V2TaSiC4 [P3m1], biaxial ε_∥ = +1%, (10-10) plane by HSE06 hybrid DFT -> D(E) averaged from about 0.2 eV below to about 0.2 eV above E_F 0.423 states/eV per atom, strain energy per atom 2.861 meV/atom, direction-averaged in-plane stress σ_ip (positive for tension) 3.912 GPa